{"compound": "Ge2O6Pb", "space_group": "#12", "method": "r²SCAN", "volume of the conventional unit cell [Å³]": 203.2, "number of formula units Z": 2, "volume per atom [Å³]": 11.29}
{"compound": "N2ScTi", "space_group": "#123", "method": "LDA", "unit-cell volume [Å³]": 39.68, "number of atoms in the cell": 4}
{"compound": "P3Sc4Te", "space_group": "#166", "method": "r²SCAN", "unit cell volume (hexagonal axes) [Å³]": 487.7, "number of atoms in the cell": 24}
{"compound": "NiSiV", "space_group": "#62", "method": "r²SCAN", "unit cell volume (12 atoms) [Å³]": 146.3}
{"compound": "Br6DyKMg", "space_group": "#163", "method": "r2SCAN+rVV10", "volume of the conventional unit cell [Å³]": 597.1, "number of formula units Z": 2}
{"compound": "AlBN2", "space_group": "#187", "method": "LDA", "remark": "doubtful: it relaxed to a cell whose proportions differ from the given one's by over 8%", "cell volume [Å³]": 41.52, "number of formula units Z": 1}
{"compound": "GeNV2", "space_group": "#194", "method": "r²SCAN", "unit cell volume (8 atoms) [Å³]": 95.20, "volume per atom [Å³]": 11.90}
{"compound": "Cu3In2", "space_group": "#166", "method": "PET-OMat-S (machine-learned potential)", "unit-cell volume (hexagonal axes, 15 atoms) [Å³]": 260.1}